First-principles data

Task: estimate the r²SCAN+rVV10 result for amorphous Al26.4La13.6O60 (remark: a learned potential made the glass; this method failed its lab check; its conductivities tend to be low).
Answer: harmonic (Allen-Feldman) thermal conductivity at 100 K 0.410 W/m·K, harmonic (Allen-Feldman) thermal conductivity at 150 K 0.597 W/m·K, harmonic (Allen-Feldman) thermal conductivity at 200 K 0.736 W/m·K, harmonic (Allen-Feldman) thermal conductivity at 250 K 0.836 W/m·K, harmonic (Allen-Feldman) thermal conductivity at 400 K 1.00 W/m·K and harmonic (Allen-Feldman) thermal conductivity at 500 K 1.05 W/m·K

Q: What does r²SCAN+rVV10 give for amorphous Al–Hf–O–N (20.8 at.% Al, 20.8 at.% Hf, 29.2 at.% O and 29.2 at.% N) (remark: a learned potential made the glass; this method failed its lab check; its conductivities tend to be low)?
A: The harmonic (Allen-Feldman) thermal conductivity at 600 K is 0.925 W/m·K.

Q: What does r²SCAN+rVV10 give for amorphous GeTe (atomic ratio Ge:Te = 32:68) (remark: a learned potential made the glass; this method failed its lab check; its conductivities tend to be low)?
A: The harmonic (Allen-Feldman) thermal conductivity at 600 K is 0.139 W/m·K.

Task: estimate the r²SCAN+rVV10 result for amorphous Ti35Zr6Te59 oxide (remark: a learned potential made the glass; this method failed its lab check; its conductivities tend to be low).
Answer: harmonic (Allen-Feldman) thermal conductivity at 100 K 0.346 W/m·K, harmonic (Allen-Feldman) thermal conductivity at 150 K 0.467 W/m·K, harmonic (Allen-Feldman) thermal conductivity at 200 K 0.555 W/m·K, harmonic (Allen-Feldman) thermal conductivity at 250 K 0.618 W/m·K, harmonic (Allen-Feldman) thermal conductivity at 400 K 0.723 W/m·K and harmonic (Allen-Feldman) thermal conductivity at 500 K 0.756 W/m·K

Q: What does r²SCAN+rVV10 give for amorphous Si23La10.6B1.8O64.6 (remark: a learned potential made the glass; this method failed its lab check; its conductivities tend to be low)?
A: The harmonic (Allen-Feldman) thermal conductivity at 100 K is 0.334 W/m·K, the harmonic (Allen-Feldman) thermal conductivity at 150 K is 0.445 W/m·K, the harmonic (Allen-Feldman) thermal conductivity at 200 K is 0.523 W/m·K, the harmonic (Allen-Feldman) thermal conductivity at 250 K is 0.580 W/m·K, the harmonic (Allen-Feldman) thermal conductivity at 400 K is 0.684 W/m·K and the harmonic (Allen-Feldman) thermal conductivity at 500 K is 0.723 W/m·K.